Calculated properties

Formula; Symmetry; Theory; Result
AuCu3-type UGe3; -; r2SCAN meta-GGA; cell volume V (Z = 1) 75.88 Å³
Rb4Bi3UTe8; R-3m, No. 166; r2SCAN+rVV10; "unit cell volume (hexagonal axes, 48 atoms) 1847 Å³; volume per atom 38.47 Å³"
TiVCo4; F-43m, No. 216; r2SCAN meta-GGA; unit cell volume (Z = 4) 292.4 Å³
beta-SrBr2; Fm-3m, No. 225; HSE06+D3; cell volume (Z = 4) 400.6 Å³
D022 TaNi3; -; r2SCAN meta-GGA; "conventional cell volume (8 atoms) 96.04 Å³; volume per atom 12.01 Å³"
Ta2WSi6; C222, No. 21; DFT (PBE); cell volume V (18 atoms) 256.3 Å³
Mg3Zn2O5; Immm; DFT (PBEsol); "unit cell volume 190.1 Å³; number of formula units Z 2"
Ir; -; DFT (PBEsol); "volume of the conventional unit cell (4 atoms) 56.36 Å³; volume per atom 14.09 Å³"
CsDySnBr6; P312, No. 149; r2SCAN+rVV10; cell volume V (9 atoms) 367.7 Å³
ordered HgSe0.5Te0.5; R-3m, No. 166; DFT (PBE); "unit cell volume (hexagonal axes) 320.1 Å³; number of atoms in the cell 12"
CaCuAl; P-62m, No. 189; r2SCAN meta-GGA; unit-cell volume (9 atoms) 177.8 Å³
SnSrZr2O6; Amm2, No. 38; DFT (PBE); "cell volume 296.1 Å³; number of atoms in the cell 20"